| compound | symmetry | case | measured | functional | remark | E$_f$ [eV atom⁻¹] |
|---|---|---|---|---|---|---|
| C$_8$H$_{20}$Cu$_4$N$_2$O$_{18}$P$_4$ | No. 2 | - | - | r2SCAN+rVV10 | - | -0.9 |
| LiCa$_{12}$Ni$_5$Al$_2$O$_{24}$ | No. 155 | - | - | r2SCAN meta-GGA | - | -2.5 |
| CoAlPaO6 | P312 | - | - | r2SCAN+U | - | -2.8 |
| Rb$_2$K$_2$Zn$_2$SiGe | No. 8 | Cm ordering, 50% unlike pairs | - | DFT (PBEsol) | - | 0.0 |
| VRhGa$_2$ | No. 74 | - | - | r2SCAN meta-GGA | - | -0.5 |
| RhP3 | Im-3 | - | - | r2SCAN meta-GGA | - | -0.7 |
| Pb2CdS3 | Immm | - | - | DFT-LDA | doubtful: it includes the strain energy of another functional's geometry | -0.7 |
| NbMoIr$_2$ | No. 123 | - | - | r2SCAN meta-GGA | - | -0.5 |
| wurtzite manganese monoxide | - | - | MnO (cubic, Fm-3m): formation enthalpy -385 kJ/mol (298 K) | r2SCAN meta-GGA | - | -1.9 |
| Rb$_2$AgAlH$_6$ | No. 139 | - | - | r2SCAN meta-GGA | - | -0.2 |
| dichromium nitride | No. 162 | - | formation enthalpy -114.22 kJ/mol, or -0.39461 eV/atom (298 K) | r2SCAN meta-GGA | - | -0.4 |
| CsVOBr$_4$ | No. 5 | - | - | mBEEF | - | -1.6 |
| KCuCo$_3$O$_8$ | No. 12 | - | - | r2SCAN+U | - | -1.0 |
| Nb2Ga3Pd3 | C222 | - | - | MACE-MPA-0 (machine-learned potential) | doubtful: it relaxed to a cell whose proportions differ from the given one's by over 8% | -0.3 |
| MAX-phase Zr$_2$InN | - | - | - | SevenNet-0 (machine-learned potential) | - | -1.1 |
| Ni2CoMoO6 | Cc | - | - | r2SCAN+U | - | -1.5 |